DFT results

r2SCAN predicts that LaRu4B4 (space group P42/n) has a stiffness matrix element C11 of 335 GPa, a stiffness matrix element C12 of 174 GPa, a stiffness matrix element C13 of 172 GPa, a stiffness matrix element C33 of 422 GPa, a stiffness matrix element C44 of 115 GPa and a stiffness matrix element C66 of 110 GPa.